| formula | symmetry | method | remark | result |
|---|---|---|---|---|
| Mn3Zn | #166 | LDA | doubtful | volume of the conventional unit cell (hexagonal axes, 12 atoms) 128.0 Å³ |
| AgCdI3 | #12 | optB86b-vdW | - | volume of the conventional unit cell 696.9 Å³; number of atoms in the cell 20 |
| Hf2TiS6 | #12 | rev-vdW-DF2 | - | volume of the conventional unit cell (Z = 2) 377.2 Å³; volume per atom 20.95 Å³ |
| B2 NiAl | Pm-3m | LDA | - | volume of the conventional unit cell (Z = 1) 22.76 Å³ |
| GaP | #58 | r2SCAN | - | volume of the conventional unit cell (Z = 12) 493.9 Å³ |
| PtCu2Al3 | #164 | LAK | - | volume of the conventional unit cell (Z = 1) 82.09 Å³; volume per atom 13.68 Å³ |
| LaPt5Al2 | I4/mmm | HSE06 | - | volume of the conventional unit cell 264.2 Å³; number of formula units Z 2; volume per atom 16.51 Å³ |
| TaI5 | #12 | r2SCAN+rVV10 | - | volume of the conventional unit cell 931.9 Å³; number of atoms in the cell 24 |
| Y2Sc3In3N8 | Cmm2 | r2SCAN | - | volume of the conventional unit cell 406.9 Å³; number of formula units Z 2; volume per atom 12.72 Å³ |
| TiCuGa | #189 | r2SCAN | - | volume of the conventional unit cell (9 atoms) 129.7 Å³ |
| PdAg2Sn | Fm-3m | PBEsol | - | volume of the conventional unit cell 277.0 Å³; number of atoms in the cell 16 |
| AlTi2O5 | Cmc21 | r2SCANh | - | volume of the conventional unit cell (Z = 4) 346.6 Å³; volume per atom 10.83 Å³ |
| MnNiAgAl | P4mm | PBE | - | volume of the conventional unit cell 55.77 Å³; number of atoms in the cell 4 |
| SnAsBr | #156 | r2SCAN+rVV10 | - | volume of the conventional unit cell 85.33 Å³; number of atoms in the cell 3 |
| PtCu4Ga | #164 | PBEsol | - | volume of the conventional unit cell (Z = 1) 75.15 Å³ |
| NbNi | #51 | PBEsol | - | volume of the conventional unit cell (Z = 2) 55.11 Å³ |
| HfTiMo2N4 | #12 | PBEsol | - | volume of the conventional unit cell 162.8 Å³; number of formula units Z 2 |
| HgSnN2 | #122 | PBEsol+SOC | - | volume of the conventional unit cell (Z = 4) 253.5 Å³ |
| K3NiO2 | #136 | PBEsol | - | volume of the conventional unit cell 246.9 Å³; number of atoms in the cell 12 |
| Ag2PdP2O7 | #15 | r2SCAN | - | volume of the conventional unit cell 665.3 Å³; number of atoms in the cell 48 |
| MgZn4S4Se | #160 | PW91 | - | volume of the conventional unit cell (hexagonal axes) 652.6 Å³; number of formula units Z 3 |
| LiCaCu4 | #187 | PBE | - | volume of the conventional unit cell 94.20 Å³; number of formula units Z 1 |
| alpha-Al2O3 | #167 | r2SCAN | - | volume of the conventional unit cell (hexagonal axes) 254.9 Å³; number of atoms in the cell 30; volume per atom 8.496 Å³ |
| Fe5GaAl4 | #123 | MACE-MPA-0 (machine-learned potential) | - | volume of the conventional unit cell 118.5 Å³; number of atoms in the cell 10 |